With r²SCAN, we obtain for copper(II) hexafluorozirconate (CuZrF₆) in I4/mmm, tetragonal a magnetisation of 0.089 T. Calculations on SrGa2P2 in R-3m (at 600 K) with r²SCAN yield a cubic forces at classical thermal displacements percent of harmonic of 26, a four phonon percent of heat carrying phonons scattering of 12 and a tunnelling percent of conductivity of 3. Calculations on Y₆IrSe₅ in C2/m, monoclinic with r²SCAN yield an elastic constant (C46) of 9.3 GPa. With r²SCAN+U, we obtain for InCrTeO₆ in P-31c, trigonal a volume of 11 Å³/atom.